Computed values

According to r²SCAN, Ba2Mg2CuP3 (P63/mmc) has an entropy of lattice vibrations at 50 K of 27.2 J/(mol K), an entropy of lattice vibrations at 100 K of 86.4 J/(mol K), an entropy of lattice vibrations at 200 K of 187.2 J/(mol K), an entropy of lattice vibrations at 298 K of 258.4 J/(mol K), an entropy of lattice vibrations at 600 K of 392.0 J/(mol K) and an entropy of lattice vibrations at 1000 K of 492.8 J/(mol K).
At the r²SCAN level, BaTh(PO4)2 (C2/c) shows an entropy of lattice vibrations at 50 K of 28 J/(mol K), an entropy of lattice vibrations at 100 K of 77 J/(mol K), an entropy of lattice vibrations at 200 K of 168 J/(mol K), an entropy of lattice vibrations at 298 K of 241 J/(mol K), an entropy of lattice vibrations at 600 K of 406 J/(mol K) and an entropy of lattice vibrations at 1000 K of 545 J/(mol K).
At the r2SCAN+rVV10 level, Cs2KBP2 (C2/m) shows an entropy of lattice vibrations at 50 K of 57.6 J/(mol K), an entropy of lattice vibrations at 100 K of 118.8 J/(mol K), an entropy of lattice vibrations at 200 K of 198.0 J/(mol K), an entropy of lattice vibrations at 298 K of 249.6 J/(mol K), an entropy of lattice vibrations at 600 K of 346.8 J/(mol K) and an entropy of lattice vibrations at 1000 K of 421.2 J/(mol K).
At the r²SCAN level, BaI2·2H2O (C2/c) shows an entropy of lattice vibrations at 50 K of 47.7 J/(mol K), an entropy of lattice vibrations at 100 K of 105.3 J/(mol K), an entropy of lattice vibrations at 200 K of 186.3 J/(mol K), an entropy of lattice vibrations at 298 K of 242.1 J/(mol K), an entropy of lattice vibrations at 600 K of 355.5 J/(mol K) and an entropy of lattice vibrations at 1000 K of 447.3 J/(mol K). As measured, BaI2(H2O)2 (orthorhombic) has a standard entropy of 247 J/(mol K).